With r2SCAN, we obtain for MoWPt4 [C2/m] (-0.8% biaxial strain in the (100) plane) a longest distance from Pt to its first shell of neighbours of 2.815 Å and a strain normal to the (100) plane of 0.540 %.